Calculated properties

With DFT (PBEsol), we obtain for KGeSb in No. 186 a volume of the unit cell of 186.7 Å³ and a number of formula units Z of 2.
Calculations on ordered ZnS0.5Se0.5 in No. 26 with PET-MAD-S 1.6 (machine-learned potential) yield a cell volume (8 atoms) of 169.2 Å³ and a volume per atom of 21.15 Å³.
With PET-MAD-S 1.6 (machine-learned potential), we obtain for AgInSe2 in No. 141 a unit-cell volume (16 atoms) of 362.3 Å³ and a volume per atom of 22.64 Å³.
With PBE+D3(BJ), we obtain for B4N3As in No. 187 a conventional cell volume (8 atoms) of 91.27 Å³.